Simulation summary

Compound  Symmetry  Functional  Result
C14H15BrN2O2  C2  r2SCAN+rVV10  electrons per atom (filled shells, C 2p) 2.7; band centre from the valence band top (filled shells, C 2p) -4.94 eV; electrons per atom (filled shells, H 1s) 0.7; band centre from the valence band top (filled shells, H 1s) -5.29 eV; electrons per atom (filled shells, O 2p) 4.6; band centre from the valence band top (filled shells, O 2p) -3.24 eV
La$_2$Ag$_3$Ga  Imm2, orthorhombic  r²SCAN  electrons per atom (filled shells, Ga 4s) 1.3; band centre from the Fermi level (filled shells, Ga 4s) -6.32 eV; electrons per atom (filled shells, Ga 4p) 2.4; band centre from the Fermi level (filled shells, Ga 4p) -1.81 eV
ZrPdAuGa  F-43m  r²SCAN  electrons per atom (filled shells, Zr 4d) 3.0; band centre from the Fermi level (filled shells, Zr 4d) -2.92 eV; electrons per atom (filled shells, Pd 4d) 9.3; band centre from the Fermi level (filled shells, Pd 4d) -3.34 eV; electrons per atom (filled shells, Au 5d) 9.5; band centre from the Fermi level (filled shells, Au 5d) -5.51 eV
Ti$_3$VPt$_{12}$  P4/mmm, tetragonal  r²SCAN  electrons per atom (filled shells, Ti 3d) 2.7; band centre from the Fermi level (filled shells, Ti 3d) -3.33 eV; electrons per atom (filled shells, V 3d) 3.7; band centre from the Fermi level (filled shells, V 3d) -2.15 eV; electrons per atom (filled shells, Pt 5d) 8.9; band centre from the Fermi level (filled shells, Pt 5d) -3.97 eV
TbPtIn  P-62m, hexagonal  r²SCAN  electrons per atom (filled shells, In 5p) 2.2; band centre from the Fermi level (filled shells, In 5p) -2.74 eV
LaPdAgZn  R3m, rhombohedral  r²SCAN  electrons per atom (filled shells, Ag 4d) 9.8; band centre from the Fermi level (filled shells, Ag 4d) -5.46 eV; electrons per atom (filled shells, Zn 3d) 10; band centre from the Fermi level (filled shells, Zn 3d) -7.49 eV
MgSeO$_4$  Pnma, orthorhombic  r²SCAN  electrons per atom (filled shells, Se 4p) 1.4; band centre from the valence band top (filled shells, Se 4p) -5.40 eV; electrons per atom (filled shells, O 2p) 5.0; band centre from the valence band top (filled shells, O 2p) -2.23 eV
YbNiAl  P-62m, hexagonal  r²SCAN  electrons per atom (filled shells, Yb 5d) 2.1; band centre from the Fermi level (filled shells, Yb 5d) -2.74 eV; electrons per atom (filled shells, Yb 4f) 13.6; band centre from the Fermi level (filled shells, Yb 4f) -0.38 eV; electrons per atom (filled shells, Ni 3d) 8.9; band centre from the Fermi level (filled shells, Ni 3d) -1.90 eV
LiGdW2O8  P-1  r²SCAN  electrons per atom (filled shells, O 2p) 4.8; band centre from the valence band top (filled shells, O 2p) -2.13 eV
Mn$_2$VS$_6$  C2/m, monoclinic  r2SCAN+rVV10  electrons per atom (filled shells, Mn 3d) 5.3; band centre from the Fermi level (filled shells, Mn 3d) -3.46 eV; electrons per atom (filled shells, V 3d) 3.7; band centre from the Fermi level (filled shells, V 3d) -2.55 eV; electrons per atom (filled shells, S 3p) 4.5; band centre from the Fermi level (filled shells, S 3p) -3.23 eV
Sn$_4$SeS$_5$  C2/m, monoclinic  r2SCAN+rVV10  electrons per atom (filled shells, Sn 5s) 1.5; band centre from the Fermi level (filled shells, Sn 5s) -6.98 eV; electrons per atom (filled shells, Sn 5p) 1.9; electrons per atom (filled shells, Se 4p) 4.5; band centre from the Fermi level (filled shells, Se 4p) -3.69 eV; electrons per atom (filled shells, S 3p) 4.6
TlUTeO$_6$  Imma, orthorhombic  r²SCAN  electrons per atom (filled shells, O 2p) 4.8; band centre from the valence band top (filled shells, O 2p) -3.89 eV
Hf$_2$NiPtCu$_2$Al$_2$  P-4m2, tetragonal  r²SCAN  electrons per atom (filled shells, Hf 5d) 3.3; band centre from the Fermi level (filled shells, Hf 5d) -2.94 eV; electrons per atom (filled shells, Ni 3d) 8.8; band centre from the Fermi level (filled shells, Ni 3d) -2.13 eV; electrons per atom (filled shells, Pt 5d) 8.9; band centre from the Fermi level (filled shells, Pt 5d) -4.27 eV
Sc$_2$Hf$_2$Sn$_2$C  I4/mmm, tetragonal  r²SCAN  electrons per atom (filled shells, Sn 5p) 3.2; band centre from the Fermi level (filled shells, Sn 5p) -2.51 eV; electrons per atom (filled shells, C 2p) 3.3; band centre from the Fermi level (filled shells, C 2p) -3.72 eV
V12NiSn3  Pmmm  r²SCAN  electrons per atom (filled shells, Sn 5p) 3.3; band centre from the Fermi level (filled shells, Sn 5p) -3.53 eV
Sc3Pd2Ga3  P-62m  r²SCAN  electrons per atom (filled shells, Sc 3d) 1.8; band centre from the Fermi level (filled shells, Sc 3d) -2.23 eV; electrons per atom (filled shells, Pd 4d) 9.2; band centre from the Fermi level (filled shells, Pd 4d) -3.92 eV; electrons per atom (filled shells, Ga 4s) 1.2; band centre from the Fermi level (filled shells, Ga 4s) -6.30 eV
Hf$_2$Rh$_5$Ir  Pbam, orthorhombic  r²SCAN  electrons per atom (filled shells, Hf 5d) 2.9; band centre from the Fermi level (filled shells, Hf 5d) -2.96 eV; electrons per atom (filled shells, Rh 4d) 8.2; band centre from the Fermi level (filled shells, Rh 4d) -2.63 eV; electrons per atom (filled shells, Ir 5d) 7.9; band centre from the Fermi level (filled shells, Ir 5d) -2.93 eV
Ca$_2$FeAl$_2$Si$_4$BO$_{16}$  P-1, triclinic  r2SCAN+U  electrons per atom (filled shells, B 2p) 1.0; band centre from the valence band top (filled shells, B 2p) -6.83 eV; electrons per atom (filled shells, O 2p) 5.2; band centre from the valence band top (filled shells, O 2p) -3.79 eV
Ba$_4$RhI$_3$  P2/c, monoclinic  r2SCAN+rVV10  electrons per atom (filled shells, Ba 5p) 6.0; band centre from the Fermi level (filled shells, Ba 5p) -14.72 eV; electrons per atom (filled shells, Rh 4d) 9.0; band centre from the Fermi level (filled shells, Rh 4d) -2.14 eV; electrons per atom (filled shells, I 5p) 5.7; band centre from the Fermi level (filled shells, I 5p) -5.37 eV
K$_3$Li$_2$IO$_6$  C2/m, monoclinic  r²SCAN  electrons per atom (filled shells, K 3p) 6.0; band centre from the valence band top (filled shells, K 3p) -12.02 eV; electrons per atom (filled shells, I 5p) 1.4; band centre from the valence band top (filled shells, I 5p) -5.49 eV; electrons per atom (filled shells, O 2p) 5.1; band centre from the valence band top (filled shells, O 2p) -1.82 eV
Sc$_8$CSe$_4$S$_3$  R-3m, rhombohedral  r²SCAN  electrons per atom (filled shells, S 3p) 4.7; band centre from the Fermi level (filled shells, S 3p) -5.74 eV
Ca$_4$Ni  Pm-3m, cubic  r²SCAN  electrons per atom (filled shells, Ni 3d) 9.2; band centre from the Fermi level (filled shells, Ni 3d) -1.51 eV
C13H10N2O2  P-1  r2SCAN+rVV10  electrons per atom (filled shells, N 2p) 3.5; band centre from the valence band top (filled shells, N 2p) -3.31 eV
Ag$_6$Ga$_2$Al  P-1, triclinic  r²SCAN  electrons per atom (filled shells, Ag 4d) 9.8; band centre from the Fermi level (filled shells, Ag 4d) -5.25 eV; electrons per atom (filled shells, Ga 4s) 1.3; band centre from the Fermi level (filled shells, Ga 4s) -6.41 eV; electrons per atom (filled shells, Ga 4p) 2.5; band centre from the Fermi level (filled shells, Ga 4p) -3.86 eV
Rb2ThPuSe4  P2/m  r2SCAN+rVV10  electrons per atom (filled shells, Pu 5f) 5.6; band centre from the Fermi level (filled shells, Pu 5f) -0.69 eV; electrons per atom (filled shells, Se 4p) 4.7; band centre from the Fermi level (filled shells, Se 4p) -3.83 eV
Ba$_3$Al$_2$ZrO$_8$  P-3m1, trigonal  r²SCAN  electrons per atom (filled shells, O 2p) 5.2; band centre from the valence band top (filled shells, O 2p) -2.21 eV
C$_9$H$_{10}$EuNO$_{12}$  P-1, triclinic  r2SCAN+rVV10  electrons per atom (filled shells, N 2p) 3.3; band centre from the valence band top (filled shells, N 2p) -3.56 eV; electrons per atom (filled shells, H 1s) 0.4; band centre from the valence band top (filled shells, H 1s) -6.65 eV; electrons per atom (filled shells, Eu 5d) 1.1; band centre from the valence band top (filled shells, Eu 5d) -3.71 eV
Sr$_2$MgSn$_6$  P-3m1, trigonal  r²SCAN  electrons per atom (filled shells, Sn 5s) 1.6; band centre from the Fermi level (filled shells, Sn 5s) -7.21 eV; electrons per atom (filled shells, Sn 5p) 3.0; band centre from the Fermi level (filled shells, Sn 5p) -2.82 eV
Ba$_3$YPt$_2$O$_9$  P-3m1, trigonal  r²SCAN  electrons per atom (filled shells, Ba 5p) 5.9; band centre from the Fermi level (filled shells, Ba 5p) -11.25 eV; electrons per atom (filled shells, Y 4d) 1.4; band centre from the Fermi level (filled shells, Y 4d) -3.55 eV; electrons per atom (filled shells, Pt 5d) 7.4; band centre from the Fermi level (filled shells, Pt 5d) -4.36 eV
Ni$_5$Cr(PO$_4$)$_6$  R3, rhombohedral  r2SCAN+U  electrons per atom (filled shells, Ni 3d) 8.1; band centre from the valence band top (filled shells, Ni 3d) -2.70 eV; electrons per atom (filled shells, Cr 3d) 3.9; band centre from the valence band top (filled shells, Cr 3d) -3.63 eV; electrons per atom (filled shells, P 3p) 1.0; band centre from the valence band top (filled shells, P 3p) -5.27 eV
Mg4Au2Ge  R-3m  r²SCAN  electrons per atom (filled shells, Au 5d) 9.8; band centre from the Fermi level (filled shells, Au 5d) -5.19 eV; electrons per atom (filled shells, Ge 4s) 1.8; band centre from the Fermi level (filled shells, Ge 4s) -8.48 eV; electrons per atom (filled shells, Ge 4p) 4.0; band centre from the Fermi level (filled shells, Ge 4p) -2.99 eV
VP$_2$O$_7$  Fdd2, orthorhombic  r2SCAN+U  electrons per atom (filled shells, V 3d) 3.0; band centre from the valence band top (filled shells, V 3d) -3.19 eV; electrons per atom (filled shells, P 3p) 1.0; band centre from the valence band top (filled shells, P 3p) -7.22 eV; electrons per atom (filled shells, O 2p) 4.8; band centre from the valence band top (filled shells, O 2p) -4.46 eV